When rhombohedral KHS (R3m, #160) is calculated with r²SCAN, the cell volume V (hexagonal axes, Z = 3) is 208.1 Å³.
We ran GGA-PBE on hexagonal CsTlI4 (P6_222, #180) and found that its volume of the conventional unit cell is 1361 Å³, its number of atoms in the cell is 18 and its volume per atom is 75.60 Å³.
We ran r²SCAN on tetragonal TiWN2 (P4/mmm, #123) and found that its unit cell volume is 39.16 Å³ and its number of formula units Z is 1.
We ran r2SCAN+rVV10 on monoclinic K3YSb2Te6 (C2/m, #12) and found that its unit cell volume (Z = 2) is 842.6 Å³ and its volume per atom is 35.11 Å³.
We ran LDA+U on monoclinic MgNb2O2F8 (C2/m, #12) and found that its unit cell volume is 377.2 Å³ and its number of atoms in the cell is 26.
When monoclinic InAl4Sb5 (Cm, #8) is calculated with SevenNet-l3i5 (machine-learned potential), the volume of the conventional unit cell is 628.1 Å³ and the number of formula units Z is 2.
We ran r2SCAN+rVV10 on monoclinic La(OH)3·5H2O (Cm, #8) and found that its unit-cell volume (44 atoms) is 418.9 Å³ and its volume per atom is 9.520 Å³.
When orthorhombic NiB (Cmcm, #63) is calculated with r2SCAN+rVV10+SOC, the cell volume is 62.81 Å³, the number of atoms in the cell is 8 and the volume per atom is 7.851 Å³.
When yellow-phase CsSnI3 is calculated with SCAN, the unit cell volume (20 atoms) is 897.4 Å³.
When LaPd (Pnma) is calculated with r²SCAN, the volume of the conventional unit cell is 204.3 Å³ and the number of formula units Z is 4.
When orthorhombic LiCuSe (Pnma, #62) is calculated with r²SCAN, the unit-cell volume is 187.4 Å³ and the number of atoms in the cell is 12.
When tetragonal Mo10CuRhAl4 (I-42m, #121) is calculated with GGA-PBEsol, the cell volume is 470.0 Å³ and the number of formula units Z is 2.
When NaLi2P (Fm-3m) is calculated with PET-OMat-S (machine-learned potential), the cell volume V (Z = 4) is 243.4 Å³.
We ran r²SCAN on cubic Y12Co6Si (Im-3, #204) and found that its conventional cell volume is 898.3 Å³, its number of atoms in the cell is 38 and its volume per atom is 23.64 Å³.
We ran GGA-PBEsol on tetragonal Ta3W2Pt5 (P4/mmm, #123) and found that its conventional cell volume (10 atoms) is 155.2 Å³.
We ran PET-OMat-S (machine-learned potential) on tetragonal Pd4Co5 (I4/mmm, #139) and found that its cell volume (18 atoms) is 234.1 Å³.
When tetragonal Au12In3Sn (P4/mmm, #123) is calculated with HSE, the cell volume is 296.9 Å³ and the number of atoms in the cell is 16.
We ran r²SCAN on TeO3 (P6322) and found that its unit-cell volume is 87.23 Å³ and its number of formula units Z is 2.
When TlSbTe2 (P-1) is calculated with r2SCAN+rVV10, the volume of the conventional unit cell (Z = 4) is 544.6 Å³.
We ran r²SCAN on monoclinic Os2SbAsTe2 (P2_1, #4) and found that its volume of the conventional unit cell is 256.9 Å³ and its number of atoms in the cell is 12.
We ran GGA-PBE on tetragonal Ti2CrAl5 (I4/mmm, #139) and found that its unit-cell volume is 246.1 Å³, its number of formula units Z is 2 and its volume per atom is 15.38 Å³.
When cubic Cu2Ge (Fm-3m, #225) is calculated with DFT-LDA, the cell volume is 169.6 Å³ and the number of atoms in the cell is 12.
We ran r2SCAN+D4 on Lu2OBrCl5 (Cm) and found that its unit cell volume (Z = 2) is 489.6 Å³.
We ran HSE on monoclinic Ba5BiPO2 (Cm, #8) and found that its volume of the conventional unit cell is 585.5 Å³, its number of atoms in the cell is 18 and its volume per atom is 32.53 Å³.
When orthorhombic Y2RuSi (Amm2, #38) is calculated with r²SCAN, the volume of the conventional unit cell is 175.4 Å³, the number of atoms in the cell is 8 and the volume per atom is 21.92 Å³.
When trigonal Sn2Se3 (P-3m1, #164) is calculated with r2SCAN+rVV10, the cell volume is 131.1 Å³ and the number of formula units Z is 1.
We ran MACE-MPA-0 (machine-learned potential) on YMn6Ge6 (P6/mmm) and found that its conventional cell volume (13 atoms) is 190.7 Å³ and its volume per atom is 14.67 Å³.
We ran HSE on monoclinic MgCdZn2TeSe3 (Pm, #6) and found that its conventional cell volume (16 atoms) is 429.6 Å³.
When tetragonal ordered ZnS0.75Se0.25 (P-4m2, #115) is calculated with Stillinger-Weber (force field), the unit cell volume is 164.9 Å³, the number of atoms in the cell is 8 and the volume per atom is 20.61 Å³.
We ran GGA-PBEsol on BaCd2PAs (P4mm) and found that its cell volume (5 atoms) is 144.8 Å³.
When tetragonal TaNiAl2 (P4/mmm, #123) is calculated with r²SCAN, the unit cell volume (4 atoms) is 56.33 Å³.
We ran HSE on Ag5Cl7 (I4/mmm) and found that its unit cell volume (24 atoms) is 627.6 Å³.